First-principles data

## K₄BaSi₃O₉ (#40)
DFT (r2SCAN) results
volume of the conventional unit cell: 1083 Å³
number of formula units Z: 4

## RaCrO₄ (#141)
r2SCAN+U results
unit cell volume: 396.0 Å³
number of atoms in the cell: 24

## NiAs-type MoN (#194)
optB88-vdW results
volume of the conventional unit cell: 40.73 Å³
number of formula units Z: 2
volume per atom: 10.18 Å³

## HfMo3W2N6 (P3m1)
MACE-MPA-0 (machine-learned potential) results
cell volume V: 124.1 Å³
number of formula units Z: 1

## Pb₂LaNbS₅O (#25)
MACE-MPA-0 (machine-learned potential) results
volume of the conventional unit cell: 268.5 Å³
number of formula units Z: 1

## FeMo₂O₄ (#141)
r2SCAN+U results
volume of the unit cell: 340.8 Å³
number of formula units Z: 4

## NbOsSb (#216)
revTPSS results
unit cell volume: 235.9 Å³
number of atoms in the cell: 12

## Zr₂PbC MAX phase
BEEF-vdW results
cell volume: 151.7 Å³
number of formula units Z: 2

## CsScS2 (P63/mmc)
DFT (PBEsol) results
unit cell volume (8 atoms): 199.1 Å³

## Ba₃Ga₂Si₄ (#12)
DFT (r2SCAN) results
volume of the conventional unit cell (Z = 2): 469.8 Å³
volume per atom: 26.10 Å³

## MgCd₂SSe₂ (#71)
DFT (r2SCAN) results
volume of the conventional unit cell (12 atoms): 256.4 Å³

## SrPd₂Si₂ (#139)
DFT (LDA) results
unit cell volume: 177.0 Å³
number of formula units Z: 2

## Fe₃GaRh₂O₉ (#193)
r2SCAN+U results
unit cell volume: 321.0 Å³
number of atoms in the cell: 30

## Y₆Bi₂As₃Te (#12)
r2SCAN+rVV10 results
cell volume (Z = 2): 654.5 Å³

## Mo2AsP3 (Cm)
DFT (PBEsol) results
unit cell volume: 179.0 Å³
number of formula units Z: 2

## MgB₄ (#62)
SCAN results
unit-cell volume: 176.2 Å³
number of formula units Z: 4

## rutile GeO2 (P42/mnm)
DFT (PBEsol) results
conventional cell volume: 56.64 Å³
number of atoms in the cell: 6
volume per atom: 9.440 Å³

## HfTa₂TiO₈ (#10)
DFT (r2SCAN) results
unit-cell volume: 141.4 Å³
number of formula units Z: 1
volume per atom: 11.78 Å³

## LuB12 (Fm-3m)
PBEsol+D3(BJ)-ATM results
unit cell volume: 401.6 Å³
number of atoms in the cell: 52

## RbAgS₃ (#15)
r2SCAN+rVV10 results
unit cell volume (Z = 4): 518.0 Å³
volume per atom: 25.90 Å³

## Y₈InSn₅ (#82)
DFT (r2SCAN) results
volume of the unit cell: 806.1 Å³
number of atoms in the cell: 28

## Ge5S2Se2Te (R3m)
DFT (LDA) results
remark: doubtful: it relaxed to a cell whose proportions differ from the given one's by over 8%
unit cell volume (hexagonal axes, 30 atoms): 637.9 Å³

## CsAlAsH (#156)
PET-MAD-S 1.6 (machine-learned potential) results
unit cell volume: 98.32 Å³
number of atoms in the cell: 4
volume per atom: 24.58 Å³

## In₆AlGaPtO₈ (#216)
DFT (r2SCAN) results
cell volume V (68 atoms): 997.1 Å³

## HoCoGa₃Ge (#107)
DFT (PBEsol) results
unit cell volume (Z = 4): 401.3 Å³
volume per atom: 16.72 Å³

## In₄PAs₃ (#160)
PBE+D3(BJ) results
cell volume V (hexagonal axes): 679.4 Å³
number of formula units Z: 3

## Ni3Cd2Ga2 (I4/mmm)
DFT (r2SCAN) results
volume of the unit cell (Z = 2): 196.1 Å³

## Ni₃Cu (#44)
DFT (r2SCAN) results
cell volume V (8 atoms): 85.84 Å³

## TlSbTeO₆ (#149)
r2SCAN0 results
volume of the conventional unit cell (Z = 1): 148.1 Å³

## TiHfNb3Ru5 (Pm)
SevenNet-l3i5 (machine-learned potential) results
unit cell volume (10 atoms): 160.4 Å³

## Au (Fm-3m)
DFT (r2SCAN) results
volume of the conventional unit cell: 70.15 Å³
number of atoms in the cell: 4

## CaAt₂ (#164)
HSE06+D3 results
unit-cell volume (3 atoms): 134.5 Å³